Computed values

Crystal	Symmetry	Method	Remark	Result
Zn3SeTe2	I-4m2	DFT-PBEsol	-	unit cell volume (Z = 2) 311.9 Å³
ZnAl2SnAs4	I-42m	DFT (r2SCAN)	-	unit cell volume 384.5 Å³; number of atoms in the cell 16; volume per atom 24.03 Å³
RbReF8	P4/nmm	DFT (r2SCAN)	-	unit cell volume 284.4 Å³; number of formula units Z 2
Sr2Ca(BO3)2	C2/m	hybrid DFT (HSE06)	-	unit cell volume 277.4 Å³; number of atoms in the cell 22
TaNbO5	Cm	r²SCAN+D4	-	unit cell volume (Z = 2) 193.9 Å³
YC3N5	P2_1/m	r²SCAN+rVV10	-	unit cell volume (54 atoms) 781.4 Å³
ZrW4Cu	P4/nmm	DFT (r2SCAN)	-	unit cell volume 194.0 Å³; number of atoms in the cell 12
AuAlSn2	P-3m1	DFT-PBEsol	-	unit cell volume (Z = 1) 90.93 Å³
cubic Laves phase YPt2	-	RPBE	-	unit cell volume 463.6 Å³; number of atoms in the cell 24
TaMn2B	Cmcm	HISS	-	unit cell volume (Z = 4) 173.7 Å³
VNiRuIr	Pmmm	DFT (r2SCAN)	-	unit cell volume 50.92 Å³; number of atoms in the cell 4
vanadium borate (VBO3)	R-3	MACE-MPA-0 (machine-learned potential)	not the ground state	unit cell volume (hexagonal axes, 30 atoms) 280.8 Å³; volume per atom 9.360 Å³
Rh3Si2	P-3m1	DFT-PBEsol	-	unit cell volume (Z = 1) 68.35 Å³
AsTe3	P4/mmm	N12	-	unit cell volume (Z = 1) 112.9 Å³
SrCa3Au4As4	C2/m	DFT-PBEsol	-	unit cell volume 536.3 Å³; number of formula units Z 2
Sr3Ca2Pt2	C2/c	DFT (r2SCAN)	-	unit cell volume 924.8 Å³; number of atoms in the cell 28
orthorhombic tantalum(V) nitride	-	r²SCAN+rVV10	-	unit cell volume 407.0 Å³; number of atoms in the cell 32
KAlTe2	P4_2/m	DFT-PBEsol	-	unit cell volume (Z = 2) 372.8 Å³
NaAgAl2S4	I-4	DFT-PBEsol	-	unit cell volume (Z = 2) 345.3 Å³
Bi24Ga7AsO48	Cm	r²SCANh	-	unit cell volume (Z = 2) 2506 Å³; volume per atom 15.66 Å³
Ni2CuAl3	P3m1	r²SCAN+rVV10	-	unit cell volume (Z = 1) 76.06 Å³
Mg2In2Te5	P-3m1	rev-vdW-DF2	-	unit cell volume (9 atoms) 294.2 Å³
scheelite-type calcium molybdate	I4_1/a	DFT (r2SCAN)	-	unit cell volume (24 atoms) 312.4 Å³
TiTcO4	Pnc2	DFT (r2SCAN)	-	unit cell volume 127.2 Å³; number of atoms in the cell 12
NaCuPdO2	Imma	r²SCAN+rVV10	-	unit cell volume 285.0 Å³; number of formula units Z 4
ZrMoS5	Pm	GFN1-xTB (tight binding)	-	unit cell volume 176.3 Å³; number of formula units Z 1
CsCl-type HoRh	-	B3LYP	-	unit cell volume 40.28 Å³; number of atoms in the cell 2
Co2PtNi	Pmmm	PET-OMat-S (machine-learned potential)	-	unit cell volume 48.84 Å³; number of formula units Z 1; volume per atom 12.21 Å³
Ge5C3	Pm	DFT-PBEsol	-	unit cell volume (8 atoms) 113.6 Å³
PbTi2HfS6	P4/mmm	SevenNet-0 (machine-learned potential)	doubtful: it relaxed to a cell whose proportions differ from the given one's by over 8%	unit cell volume 198.6 Å³; number of atoms in the cell 10; volume per atom 19.86 Å³
Rb2TeO4	I4/mmm	DFT (r2SCAN)	-	unit cell volume 226.0 Å³; number of atoms in the cell 14
Ag8ZnGa7O16	R-3m	DFT (r2SCAN)	-	unit cell volume (hexagonal axes) 1151 Å³; number of atoms in the cell 96